Calculations on Sr2ZrTiO6 (I4/m) with LDA yield a unit cell volume of 247.1 Å³ and a number of formula units Z of 2. Calculations on rhombohedral In₄P₂BiSb (R3m) with LDA yield a unit cell volume (hexagonal axes, Z = 3) of 714.7 Å³ and a volume per atom of 29.78 Å³. With r2SCAN+rVV10, we obtain for monoclinic Rb₄TeI₇ (C2/m) a volume of the unit cell (Z = 2) of 1152 Å³ and a volume per atom of 48.01 Å³. Calculations on monoclinic Ge₂Si (C2/m) with r2SCAN yield a conventional cell volume of 262.5 Å³ and a number of atoms in the cell of 12. With r2SCAN, we obtain for orthorhombic ZrSnGe (Cmcm) a cell volume of 247.3 Å³ and a number of formula units Z of 4. Calculations on trigonal Ba₂SrS₃ (P3̄m1) with PBEsol yield a unit cell volume of 180.6 Å³, a number of formula units Z of 1 and a volume per atom of 30.10 Å³. With r2SCAN+rVV10, we obtain for tetragonal Sr₅Bi₃O (I4/mcm) a unit cell volume (36 atoms) of 1191 Å³. With r2SCAN+rVV10, we obtain for TbLuBr3 (Pbam) a cell volume (20 atoms) of 669.0 Å³. Calculations on rhombohedral In₂S₃ (diindium trisulfide) (R3m) with rev-vdW-DF2 yield a volume of the conventional unit cell (hexagonal axes, 15 atoms) of 366.1 Å³. With vdW-DF-cx, we obtain for B2 titanium nickelide (Pm3̄m) a volume of the unit cell of 26.32 Å³, a number of formula units Z of 1 and a volume per atom of 13.16 Å³. Calculations on rhombohedral GaInAsBi (R3m) with PW91 yield a unit cell volume (hexagonal axes, 12 atoms) of 381.0 Å³ and a volume per atom of 31.75 Å³. Calculations on ThRh (Cmcm) with PBEsol yield a volume of the unit cell of 179.1 Å³ and a number of atoms in the cell of 8. Calculations on CuAu-type InGaP₂ with MACE-MPA-0 (machine-learned potential) yield a unit cell volume of 95.10 Å³, a number of formula units Z of 1 and a volume per atom of 23.77 Å³. With HISS, we obtain for orthorhombic Ca₄MgTe₂S₃ (Imm2) a cell volume V (Z = 2) of 515.0 Å³. With PBEsol, we obtain for tetragonal WAl₈ (I4/mmm) a unit cell volume (Z = 2) of 283.0 Å³. With r2SCAN, we obtain for hexagonal ZrPdP (P6̄2m) a volume of the conventional unit cell (9 atoms) of 144.4 Å³. With PBE, we obtain for tetragonal IrPb₂ (I4/mmm) a unit-cell volume (6 atoms) of 150.1 Å³. With r2SCAN+rVV10, we obtain for Ba2CaH6 (Cmce) a unit cell volume of 670.3 Å³ and a number of atoms in the cell of 36. With PBEsol, we obtain for hexagonal Hf₂ZrW₃N₆ (P6̄2m) a volume of the unit cell (12 atoms) of 130.0 Å³. With PBEsol, we obtain for tetragonal GeIn₂S₂Te₂ (I4̄m2) a conventional cell volume of 362.6 Å³ and a number of formula units Z of 2. With PBE, we obtain for CaH4As2O8 (P-1) a cell volume V of 347.6 Å³, a number of atoms in the cell of 30 and a volume per atom of 11.59 Å³. With r2SCAN+U+rVV10, we obtain for orthorhombic NaNi₃O₆ (Cmcm) a unit-cell volume (Z = 4) of 452.0 Å³. With GFN1-xTB (tight binding), we obtain for SiSn (Pmma) a conventional cell volume (4 atoms) of 107.6 Å³. With PBEsol, we obtain for monoclinic ScTaO₄ (scandium orthotantalate) (P2₁) a unit cell volume (12 atoms) of 129.7 Å³. Calculations on Ti5CuSb3 (P63/mcm) with r2SCAN yield a volume of the conventional unit cell (18 atoms) of 314.6 Å³ and a volume per atom of 17.48 Å³. Calculations on monoclinic PtGa₂SiS₆ (P2₁/c) with r2SCAN+rVV10 yield a unit cell volume of 920.8 Å³ and a number of atoms in the cell of 40. Calculations on orthorhombic Sr₄V₂O₄(Se₂O₅)(SeO₃)₄ (Fdd2) with PBE yield a conventional cell volume of 4253 Å³ and a number of atoms in the cell of 264. Calculations on tetragonal KTe (dipotassium ditelluride) (I4/mcm) with r2SCAN yield a conventional cell volume (32 atoms) of 1142 Å³ and a volume per atom of 35.70 Å³. Calculations on tetragonal TiPdGe (P4/nmm) with PET-OMat-S (machine-learned potential) yield a unit-cell volume of 96.52 Å³ and a number of atoms in the cell of 6. Calculations on orthorhombic Li₆H₄O (Cmcm) with r2SCAN yield a conventional cell volume of 361.2 Å³ and a number of atoms in the cell of 44. Calculations on monoclinic RhTeI (C2/m) with r2SCAN+rVV10 yield a cell volume V of 338.3 Å³, a number of formula units Z of 4 and a volume per atom of 28.19 Å³. With r2SCAN, we obtain for orthorhombic NiBe₂ (Cmcm) a volume of the unit cell of 101.5 Å³ and a number of formula units Z of 4.